[r²SCAN+rVV10] NbSeCl3 (P2/c): occupation n_4d per Nb atom = 3.7, occupation n_4p per Se atom = 4.0, Se 4p-band center vs. VBM (occupied states) = -3.35 eV, occupation n_3p per Cl atom = 5.3, Cl 3p-band center vs. VBM (occupied states) = -3.60 eV
[r²SCAN+rVV10] K3TaPo2Se2 (Fmm2): occupation n_3p per K atom = 6.0, K 3p-band center vs. VBM (occupied states) = -13.90 eV, occupation n_5d per Ta atom = 3.7, occupation n_6p per Po atom = 4.8, Po 6p-band center vs. VBM (occupied states) = -1.37 eV, occupation n_4p per Se atom = 4.7
[r2SCAN] In13Mg11 (Cmmm): occupation n_5s per In atom = 1.4, band center ε_5s − E_F of occupied In states = -5.38 eV, occupation n_5p per In atom = 2.6, band center ε_5p − E_F of occupied In states = -3.04 eV
[r2SCAN] ZrMg2Sc (P4mm): occupation n_3d per Sc atom = 1.9, band center ε_3d − E_F of occupied Sc states = -0.90 eV, occupation n_4d per Zr atom = 3.4, band center ε_4d − E_F of occupied Zr states = -1.05 eV